crystal  space group  case  theory  remark  result
AgCrZrS₄  Imma  -  r2SCAN  -  vib. free energy (50 K) 38 meV per atom; vib. free energy (100 K) 35 meV per atom; vib. free energy (200 K) 18 meV per atom; vib. free energy (298 K) -9 meV per atom; vib. free energy (600 K) -132 meV per atom; vib. free energy (1000 K) -354 meV per atom
Ba3Au4Bi2  C2/m  -  r2SCAN+rVV10  -  electric field gradient V_zz at Bi -58.4 ×10²¹ V/m²; EFG asymmetry (Bi) 0.22; magnitude of the Bi quadrupole coupling constant 596 MHz; highest ν_NQR(Bi) 99.0 MHz
alpha-ZrI₂  -  positive charge carriers (holes)  r2SCAN+SOC  The undoped crystal's own electrons and holes change the coefficient by 10 μV/K or more up to 10¹⁸ per cm³ at 300 K, up to 10²⁰ at 600 K and up to 10²⁰ at 900 K, and the second set's often at heavier doping and lower temperature too. Those values, of which some even have their sign reversed, hang on the gap, and on giving electrons and holes the same relaxation time. r2SCAN usually makes a gap too narrow  Seebeck coefficient at 300 K and a carrier concentration of 1e+18 cm⁻³ 422 μV K⁻¹; Seebeck coefficient at 300 K and a carrier concentration of 1e+19 cm⁻³ 331 μV K⁻¹; Seebeck coefficient at 300 K and a carrier concentration of 1e+20 cm⁻³ 151 μV K⁻¹; Seebeck coefficient at 300 K and a carrier concentration of 1e+21 cm⁻³ 41 μV K⁻¹
Gd₂SiAt₂  P-3m1  -  r2SCAN+rVV10  -  energy offset ΔE to the next same-spin valence band 0.00 eV
Hg₂Ta₂O₇ pyrochlore  -  -  r2SCAN  -  EFG asymmetry (Ta) 0.00
Cs₄RuO₄  C2/m  -  r2SCAN+rVV10  -  square root of the per-axis mean-square displacement (MSD) of Cs at 298 K 0.137 Å; square root of the per-axis mean-square displacement (MSD) of Ru at 298 K 0.105 Å; square root of the per-axis mean-square displacement (MSD) of O at 298 K 0.150 Å
Ta₂Pt₃Zn  P4/mmm  -  r2SCAN  -  color coordinate L* 82; colour parameter a* -2; b* 6; CIELAB chroma C* 6
Ca₂MnTaO₆  P-1  -  r2SCAN+U  -  Weiss constant θ -25 K